copper aluminum sulfide (CuAlS2) (R-3m, #166) was studied in HSE06, without spin-orbit coupling, where its calculated photodiode band gap equals 2.55 eV.